Simulation summary

We ran r2SCAN+rVV10 on a film of Hf(0001) on InN(11-20) (remark: this method failed a lab check: work of separation) and found that its work of separation W_sep is 4.69 J m⁻².
We ran r2SCAN+rVV10 on a film of Au(110) on AlInAs₂(100) [zincblende (110)] (remark: this method failed a lab check: work of separation) and found that its work of separation W_sep is 1.46 J m⁻².
We ran r2SCAN+rVV10 on a film of Al(100) on SnTe(100) (remark: this method failed a lab check: work of separation) and found that its work of separation W_sep is 0.784 J m⁻².
We ran r2SCAN+rVV10 on R-3m CuAlO2(01-12) on Cmc21 BaMgF4(010) and found that its work of separation W_sep is 0.922 J m⁻², its shortest film–substrate distance is 1.94 angstrom and its interfacial dipole is 1.41 eV.
We ran r2SCAN+rVV10 on a film of Na(100) on RbH(100) (remark: this method failed a lab check: work of separation) and found that its work of separation W_sep is 0.300 J m⁻².
We ran r2SCAN+rVV10 on I4/mcm W2B(101) on Fd-3m LiGa(110) and found that its work of separation W_sep is 3.07 J m⁻², its shortest film–substrate distance is 2.13 angstrom and its interfacial contact potential is 0.396 eV.
When a film of BaO(100) on cubic LaAlO₃(100) is calculated with r2SCAN+rVV10, the work of separation W_sep is 2.71 J m⁻², the shortest film–substrate distance is 1.86 angstrom and the interfacial dipole is -2.58 eV.
We ran r2SCAN+rVV10 on a film of W₂B(001) on Al₅C₃N(0001) (remark: this method failed a lab check: work of separation) and found that its work of separation W_sep is 2.71 J m⁻².
We ran r2SCAN+rVV10 on V(110) on top of SnO₂(110) (remark: the interface didn't stay intact; this method failed its lab check) and found that its work of separation W_sep is 4.97 J m⁻², its W_adh (upper limit 2 × metal surface energy) is 4.97 J m⁻² and its contact angle is 46 degrees.
We ran r2SCAN+rVV10 on Ta(110) on top of ZrO2-terminated BaZrO₃(001) (remark: this method failed a lab check: a work of adhesion's change between two substrates) and found that its work of separation W_sep is 1.84 J m⁻², its W_adh (upper limit 2 × metal surface energy) is 1.84 J m⁻² and its contact angle is 111 degrees.
We ran r2SCAN+rVV10 on Pbam Y4C5(110) on I4/mmm VNi3(001) and found that its work of separation W_sep is 3.26 J m⁻², its shortest film–substrate distance is 1.96 angstrom and its interfacial contact potential is -1.09 eV.
When a film of Ca₃SiO(001) on ZrSe₂(0001), fit 2 is calculated with r2SCAN+rVV10, the work of separation W_sep is 1.12 J m⁻² and the shortest film–substrate distance is 2.81 angstrom.
When a film of NbB₂(11-20) on La₃TaO₇(110) is calculated with r2SCAN+rVV10 (remark: this method failed a lab check: work of separation), the work of separation W_sep is 1.60 J m⁻².
We ran r2SCAN+rVV10 on a film of TbZn(100) on HfN(100) and found that its work of separation W_sep is 2.19 J m⁻², its shortest film–substrate distance is 2.13 angstrom and its interfacial contact potential is 1.98 eV.
We ran r2SCAN+rVV10 on Rh(001) on TeO2(100) (paratellurite structure) (remark: this method failed its lab check) and found that its work of separation W_sep is 1.17 J m⁻², its W_adh (upper limit 2 × metal surface energy) is 1.17 J m⁻² and its contact angle is 128 degrees.
We ran r2SCAN+rVV10 on a film of BaZnOS(010) on Sr₂Si(010) and found that its work of separation W_sep is 0.64 J m⁻², its shortest film–substrate distance is 2.94 angstrom and its interfacial dipole is 0.44 eV.
We ran r2SCAN+rVV10 on a film of V₂C(110) on TiB₂(10-11) and found that its work of separation W_sep is 4.90 J m⁻², its shortest film–substrate distance is 2.08 angstrom and its interfacial contact potential is -0.79 eV.
We ran r2SCAN+rVV10 on a film of MoSi₂(110) on InGa₃N₄(010) [wurtzite (11-20)] (remark: this method failed a lab check: work of separation) and found that its work of separation W_sep is 1.91 J m⁻².
When a film of LaOF(100) on SrY₂O₄(001) is calculated with r2SCAN+rVV10, the work of separation W_sep is 1.14 J m⁻², the shortest film–substrate distance is 2.26 angstrom and the interfacial dipole is -1.17 eV.
We ran r2SCAN+rVV10 on a film of CoSi(100) on BiF₃(100), fit 2 (remark: this method failed a lab check: work of separation) and found that its work of separation W_sep is 0.798 J m⁻².
We ran r2SCAN+rVV10 on a film of Te(10-10) on CsS(011) and found that its work of separation W_sep is 0.356 J m⁻², its shortest film–substrate distance is 3.13 angstrom and its interfacial dipole is 1.45 eV.
When a film of SrPd₂(110) on Sr₂Ta₂O₇(010) is calculated with r2SCAN+rVV10 (remark: this method failed a lab check: work of separation), the work of separation W_sep is 1.19 J m⁻².
When a film of Pt(100) on ThOS(001) is calculated with r2SCAN+rVV10 (remark: this method failed a lab check: work of separation), the work of separation W_sep is 2.36 J m⁻².
When a film of cubic GaN(111)B on SiC(111)A (F-43m), fit 4 is calculated with r2SCAN+rVV10, the work of separation W_sep is 7.49 J m⁻², the shortest film–substrate distance is 1.82 angstrom and the interfacial dipole is -1.25 eV.